Computed values

A magnesium-for-indium substitution in tetragonal Ba2 F1 In1 O3 in #129 was studied in r²SCAN with HSE06 band edges (remark: further charges may be stable), where its emission width at 300 K (electron capture at charge 0) equals 0.56 eV.

tetragonal Nb2 Pt1 in #140 ((001) plane strained biaxially by +1.6%) was studied in r2SCAN, where its lowest optical phonon at the zone centre (negative if imaginary) equals 84.55 cm⁻¹.

Within r2SCAN, amorphous Al2O3 covered by RhW (remark: a learned potential made the glass) is found to have a work function of the parted electrode of 4.409 eV and a unrelaxed work of separation of 2.034 J/m².

trigonal Al5 Ga1 N5 Sb1 in #156 ((0001) plane strained biaxially by +2.25%) was studied in rev-vdW-DF2, where its density of states within about 0.4 eV of the Fermi level equals 0.108 states/eV per atom, its energy relative to the unstrained cell equals 13.69 meV/atom and its mean in-plane stress, positive in tension equals 7.159 GPa.